Ga substituting for Sn (Ga$_{Sn}$) in Heusler Ru$_{2}$TiSn was studied in HSE06 hybrid DFT, where its transition level above valence band (0/-1) equals 0.00 eV and its transition level below conduction band (0/-1) equals 0.67 eV.
The H interstitial (H$_{i}$) in cubic Ca$_{3}$AsCl$_{3}$ (No. 221) was studied in HSE06 hybrid DFT, where its transition level above valence band (+1/-1) equals 1.41 eV and its transition level below conduction band (+1/-1) equals 1.31 eV.
Mo on V's site in scheelite-type YVO4 (I41/a) was studied in r²SCAN with HSE06 band edges (remark: further charges may be stable), where its transition level above valence band (+1/0) equals 3.48 eV and its transition level below conduction band (+1/0) equals 0.92 eV.
Within r²SCAN with HSE06 band edges, O substituting for P (O$_{P}$) in chalcopyrite-type ZnSiP$_{2}$ is found to have a transition level above valence band (+1/-1) of 1.59 eV and a transition level below conduction band (+1/-1) of 0.40 eV.
Within r2SCAN meta-GGA, the Na interstitial (Na$_{i}$) in non-crystalline Al$_{2}$O$_{3}$ (mean of the individual site values) (remark: the same calculation in HSE06 failed its lab check; a learned potential made the glass) is found to have a transition level above valence band (+1/0) of 4.32 eV.
The N vacancy (V$_{N}$) in monoclinic GaAl$_{3}$N$_{4}$ (No. 8) (Wyck. 2a, frac. coords. 0.44 0 0.76) was studied in DD-RSH-CAM, where its transition level above valence band (0/-1) equals 4.86 eV, its transition level below conduction band (0/-1) equals 0.79 eV, its transition level above valence band (-1/-2) equals 5.65 eV and its transition level below conduction band (-1/-2) equals 0.00 eV.
Within r²SCAN with HSE06 band edges, Zr substituting for La (Zr$_{La}$) in tetragonal LaBiCu$_{2}$O$_{2}$S$_{2}$ (No. 99) is found to have a transition level above valence band (+1/0) of 1.42 eV and a transition level below conduction band (+1/0) of 0.00 eV.
The O vacancy (V$_{O}$) in beta-MgMoO$_{4}$ (Wyckoff position 8j (0.14, 0.36, 0.61)) was studied in r²SCAN with HSE06 band edges, where its transition level above valence band (+2/+1) equals 2.81 eV, its transition level below conduction band (+2/+1) equals 2.39 eV, its transition level above valence band (+1/0) equals 3.47 eV and its transition level below conduction band (+1/0) equals 1.72 eV.
Within r²SCAN with HSE06 band edges, Zn vacancy in ilmenite-type ZnTiO3 (R-3) (remark: further charges may be stable) is found to have a transition level above valence band (+3/+2) of 0.93 eV, a transition level below conduction band (+3/+2) of 3.84 eV, a transition level above valence band (+2/-2) of 1.09 eV and a transition level below conduction band (+2/-2) of 3.68 eV.
Within HSE06 hybrid DFT, antisite Ba on the Cu sublattice (Ba$_{Cu}$) in trigonal BaCu$_{2}$SnS$_{4}$ (No. 152) is found to have a transition level above valence band (+1/-1) of 1.28 eV and a transition level below conduction band (+1/-1) of 0.32 eV.
Within DD-RSH-CAM, N substituting for O (N$_{O}$) in monoclinic La$_{2}$AgP$_{2}$O (No. 12) is found to have a transition level above valence band (0/-1) of 0.01 eV and a transition level below conduction band (0/-1) of 0.50 eV.
Within HSE06 hybrid DFT, interstitial F in Ba(AsF6)F (P-1) is found to have a transition level above valence band (+1/0) of 0.97 eV, a transition level below conduction band (+1/0) of 5.42 eV, a transition level above valence band (0/-1) of 2.14 eV and a transition level below conduction band (0/-1) of 4.25 eV.
S on Hg's site in AgHg2BS4 (Pmn21) was studied in r²SCAN with HSE06 band edges (remark: further charges may be stable), where its transition level above valence band (+2/+1) equals 0.25 eV, its transition level below conduction band (+2/+1) equals 1.40 eV, its transition level above valence band (+1/0) equals 0.72 eV and its transition level below conduction band (+1/0) equals 0.92 eV.
C on As's site in SrCaMgSbAs (Cmc21) was studied in r²SCAN+rVV10 with HSE06 band edges, where its transition level above valence band (0/-1) equals 0.52 eV and its transition level below conduction band (0/-1) equals 1.04 eV.
Antisite Ag on the Zn sublattice (Ag$_{Zn}$) in tetragonal AgZnVO$_{4}$ (No. 82) was studied in HSE06 hybrid DFT (remark: further charges may be stable), where its transition level above valence band (0/-1) equals 1.19 eV and its transition level below conduction band (0/-1) equals 2.58 eV.
The Zn vacancy (V$_{Zn}$) in tetragonal HgZnTe$_{2}$ (No. 115) was studied in r²SCAN+rVV10 with HSE06 band edges (remark: further charges may be stable), where its transition level above valence band (0/-2) equals 0.13 eV and its transition level below conduction band (0/-2) equals 0.84 eV.
The H interstitial (H$_{i}$) in monoclinic Sm$_{2}$CoScO$_{6}$ (No. 14) was studied in HSE06 hybrid DFT (remark: 4f levels left out), where its transition level above valence band (+1/0) equals 2.52 eV and its transition level below conduction band (+1/0) equals 1.78 eV.
Within r2SCAN meta-GGA, the vacancy–H complex (V$_{N}$–H$_{i}$) in AlN (remark: at or just beyond a band edge in HSE06) is found to have a transition level above valence band (-2/-3) of 5.24 eV.
Cl substituting for S (Cl$_{S}$) in monoclinic LaAg$_{3}$P$_{2}$S$_{8}$ (No. 15) (8f (0.14, 0.25, 0.31)) was studied in HSE06 hybrid DFT (remark: further charges may be stable), where its transition level above valence band (+1/-1) equals 1.54 eV and its transition level below conduction band (+1/-1) equals 1.49 eV.
Hf on Zr's site next to La on Zr's site in monoclinic ZrO2 (P21/c) was studied in HSE06 hybrid DFT, where its transition level above valence band (0/-1) equals 0.76 eV and its transition level below conduction band (0/-1) equals 4.44 eV.
The H interstitial (H$_{i}$) in monoclinic Ga$_{2}$S$_{3}$ was studied in HSE06 hybrid DFT, where its transition level above valence band (+1/-1) equals 2.11 eV and its transition level below conduction band (+1/-1) equals 0.83 eV.
Within HSE06 hybrid DFT, the Ta vacancy (V$_{Ta}$) in orthorhombic BiTaO$_{4}$ (No. 52) is found to have a transition level above valence band (-2/-3) of 1.68 eV and a transition level below conduction band (-2/-3) of 2.78 eV.
N substituting for Se (N$_{Se}$) in rhombohedral SbAsTeSe$_{2}$ (No. 160) (Wyck. 3a, frac. coords. 0 0 0.39) was studied in HSE06 hybrid DFT, where its transition level above valence band (0/-1) equals 0.00 eV and its transition level below conduction band (0/-1) equals 0.48 eV.
Within HSE06 hybrid DFT, N substituting for O (N$_{O}$) in monoclinic Li$_{2}$HPO$_{3}$·H$_{2}$O (No. 14) (4e site (0.26, 0.14, 0.25)) is found to have a transition level above valence band (+1/-1) of 4.50 eV and a transition level below conduction band (+1/-1) of 3.41 eV.